Q: What does r2SCAN give for Y3IrGe3 in C2/m?
A: The C$_{abs}$/V of a small sphere in water (400–700 nm) is 14 μm²/μm³ and the C$_{abs}$/V of a small sphere in water (700–1350 nm) is 7.8 μm²/μm³.

Task: estimate the r2SCAN result for tetragonal BaPtGa$_{3}$ in I4mm.
Answer: C$_{abs}$/V of a small sphere in water (400–700 nm) 24 μm²/μm³ and C$_{abs}$/V of a small sphere in water (700–1350 nm) 4.0 μm²/μm³

Q: What does r2SCAN give for tetragonal TiCuGe$_{2}$ in P4/nmm?
A: The C$_{abs}$/V of a small sphere in water (400–700 nm) is 11 μm²/μm³ and the C$_{abs}$/V of a small sphere in water (700–1350 nm) is 4.0 μm²/μm³.

Q: What does r2SCAN give for tetragonal La$_{5}$Cu$_{4}$Ag in P4/mmm?
A: The C$_{abs}$/V of a small sphere in water (400–700 nm) is 23 μm²/μm³ and the C$_{abs}$/V of a small sphere in water (700–1350 nm) is 7.7 μm²/μm³.

Q: What does r2SCAN give for tetragonal ScZr$_{2}$AlN in P4/mmm?
A: The C$_{abs}$/V of a small sphere in water (400–700 nm) is 11 μm²/μm³ and the C$_{abs}$/V of a small sphere in water (700–1350 nm) is 6.2 μm²/μm³.

Q: What does r2SCAN give for hexagonal Zr$_{3}$PtAu$_{2}$Al$_{3}$ in P-62m?
A: The C$_{abs}$/V of a small sphere in water (400–700 nm) is 14 μm²/μm³ and the C$_{abs}$/V of a small sphere in water (700–1350 nm) is 4.9 μm²/μm³.

Q: What does r2SCAN give for tetragonal SrPd$_{4}$Si$_{2}$ in P4$_{2}$/mnm?
A: The C$_{abs}$/V of a small sphere in water (400–700 nm) is 23 μm²/μm³ and the C$_{abs}$/V of a small sphere in water (700–1350 nm) is 5.0 μm²/μm³.

Task: estimate the r2SCAN result for high-temperature cubic Ni$_{3}$Sn.
Answer: C$_{abs}$/V of a small sphere in water (400–700 nm) 27 μm²/μm³ and C$_{abs}$/V of a small sphere in water (700–1350 nm) 7.3 μm²/μm³

Q: What does r2SCAN give for tetragonal Zr$_{2}$CoH$_{5}$ in P4/ncc?
A: The C$_{abs}$/V of a small sphere in water (400–700 nm) is 16 μm²/μm³ and the C$_{abs}$/V of a small sphere in water (700–1350 nm) is 6.2 μm²/μm³.

Q: What does r²SCAN+rVV10 give for LaMg2Bi2 in Cmcm?
A: The C$_{abs}$/V of a small sphere in water (400–700 nm) is 13 μm²/μm³ and the C$_{abs}$/V of a small sphere in water (700–1350 nm) is 5.6 μm²/μm³.

Q: What does r2SCAN give for hexagonal MnNi$_{3}$ in P6$_{3}$/mmc?
A: The C$_{abs}$/V of a small sphere in water (400–700 nm) is 12 μm²/μm³ and the C$_{abs}$/V of a small sphere in water (700–1350 nm) is 4.7 μm²/μm³.

Q: What does r2SCAN give for SrPd2Au in R-3m?
A: The C$_{abs}$/V of a small sphere in water (400–700 nm) is 18 μm²/μm³ and the C$_{abs}$/V of a small sphere in water (700–1350 nm) is 4.3 μm²/μm³.